First-principles data

With r²SCAN+rVV10, we obtain for ZnAu₃Ba₈ (R3̄m) a convex hull distance ΔE_hull of 55 meV/atom, an E_coh of 2.95 eV per atom, a density of states at the Fermi level of 0.96 per eV per atom, a bare linear specific-heat coefficient γ_b of 27.2 mJ/(mol K²), a density of 5.03 g cm⁻³ and a formation energy per atom including spin-orbit coupling of -0.369 eV per atom.
Calculations on IrCoCaP₂ (I4̄m2) with r²SCAN yield a convex hull distance ΔE_hull of 80 meV/atom, an E_coh of 5.00 eV per atom, a density of states at the Fermi level of 0.33 per eV per atom, a bare linear specific-heat coefficient γ_b of 3.90 mJ/(mol K²), a density of 7.74 g cm⁻³ and a formation energy per atom including spin-orbit coupling of -0.855 eV per atom.
Calculations on In₃Rh₂NiY₃ (P6̄2m) with r²SCAN yield a convex hull distance ΔE_hull of 0.0 meV/atom, an E_coh of 4.65 eV per atom, a density of states at the Fermi level of 0.55 per eV per atom, a bare linear specific-heat coefficient γ_b of 11.79 mJ/(mol K²) and a density of 7.84 g cm⁻³.
With r²SCAN, we obtain for ZnRh₂Sc (Fm3̄m) a convex hull distance ΔE_hull of 9 meV/atom, an E_coh of 4.92 eV per atom, a density of states at the Fermi level of 0.44 per eV per atom, a bare linear specific-heat coefficient γ_b of 4.20 mJ/(mol K²) and a density of 8.88 g cm⁻³.
Calculations on FeV2Se5 (Cmcm) with r²SCAN+rVV10 yield a convex hull distance ΔE_hull of 59 meV/atom, an E_coh of 4.24 eV per atom, a density of states at the Fermi level of 0.39 per eV per atom, a bare linear specific-heat coefficient γ_b of 7.36 mJ/(mol K²) and a density of 5.45 g cm⁻³.
With r²SCAN, we obtain for Ir₂Mg₂SrB (P4/mmm) a convex hull distance ΔE_hull of 85 meV/atom, an E_coh of 4.70 eV per atom, a density of states at the Fermi level of 0.47 per eV per atom, a bare linear specific-heat coefficient γ_b of 6.66 mJ/(mol K²), a density of 7.89 g cm⁻³ and a formation energy per atom including spin-orbit coupling of -0.400 eV per atom.
Calculations on PbPdDy (P6̄2m) with r²SCAN (remark: 4f levels left out) yield a convex hull distance ΔE_hull of 0.0 meV/atom, a density of states at the Fermi level of 0.29 per eV per atom, a bare linear specific-heat coefficient γ_b of 2.04 mJ/(mol K²), a density of 11.74 g cm⁻³ and a formation energy per atom including spin-orbit coupling of -0.821 eV per atom.
Calculations on Ga₃TiZr₄ (Pmm2) with r²SCAN yield a convex hull distance ΔE_hull of 112 meV/atom, an E_coh of 4.97 eV per atom, a density of states at the Fermi level of 0.82 per eV per atom, a bare linear specific-heat coefficient γ_b of 15.44 mJ/(mol K²) and a density of 6.58 g cm⁻³.